AgAu4Zn2Al in R-3m
functional: r²SCAN
shortest Au–Al distance: 2.58 Å
shortest Au–Zn distance: 2.66 Å
shortest Ag–Au distance: 2.83 Å

monoclinic CaAgAl4 in No. 12
functional: r²SCAN
absorption cross section per unit volume of a small sphere in water from 400 to 700 nm: 11 μm²/μm³
absorption cross section per unit volume of a small sphere in water from 700 to 1350 nm: 3.3 μm²/μm³